At the r2SCAN+rVV10 level, Ba$_{2}$VSeS$_{4}$ (P-1, no. 2) shows a net moment of 0.00 μB per atom.